Within r²SCAN+U+rVV10, KNiRuCl6 [P312] is found to have a Ni quadrupolar coupling constant C_Q (absolute value) of 4.54 MHz, a Ni NQR frequency ν_NQR (highest line) of 2.27 MHz, a principal EFG component V_zz at the Ru site of -19.8 ×10²¹ V/m², a Ru quadrupolar asymmetry parameter η_Q of 0.27, a Ru quadrupolar coupling constant C_Q (absolute value) of 220 MHz and a Ru NQR frequency ν_NQR (highest line) of 65.1 MHz.

Within r2SCAN meta-GGA, Ti2NbGe [P4/mmm] is found to have a Nb quadrupolar coupling constant C_Q (absolute value) of 48.8 MHz, a Nb NQR frequency ν_NQR (highest line) of 8.14 MHz, a principal EFG component V_zz at the Ge site of 2.07 ×10²¹ V/m², a Ge quadrupolar asymmetry parameter η_Q of 0.00, a Ge quadrupolar coupling constant C_Q (absolute value) of 9.79 MHz and a Ge NQR frequency ν_NQR (highest line) of 1.63 MHz.

Within r2SCAN meta-GGA, Ca2Pt4CuSb3 [P-4m2] is found to have a Cu quadrupolar coupling constant C_Q (absolute value) of 7.25 MHz and a Cu NQR frequency ν_NQR (highest line) of 3.62 MHz.

Na2CeCo3F12 [R-3m] was studied in r²SCAN+U, where its Co quadrupolar coupling constant C_Q (absolute value) equals 67.7 MHz and its Co NQR frequency ν_NQR (highest line) equals 13.4 MHz.